First-principles data

crystal, symmetry, method, result
RhNi4, I4/m, MACE-MPA-0 (machine-learned potential), unit cell volume (10 atoms) 117.2 Å³
Co₄MgO₅, I4̄m2, PBEsol, unit cell volume 218.2 Å³; number of formula units Z 2
Li4NiPdAs4, C2/m, PBEsol, unit cell volume (Z = 2) 340.9 Å³; volume per atom 17.04 Å³
InNbO₆Sr₂, Fm3̄m, MACE-MPA-0+D3(BJ) (machine-learned potential), unit cell volume 558.4 Å³; number of atoms in the cell 40; volume per atom 13.96 Å³
AgAl₃Cu₂O₆, C2/m, LDA, unit cell volume (Z = 2) 238.8 Å³; volume per atom 9.950 Å³
PtSe, P4₂/mmc, PBEsol, unit cell volume (4 atoms) 85.26 Å³
Al₂As₄BeSi, I4̄2m, r2SCAN, unit cell volume (Z = 2) 334.7 Å³
AsCdInS, R3m, PET-OMAD-S (machine-learned potential), "unit cell volume (hexagonal axes, Z = 3) 319.1 Å³"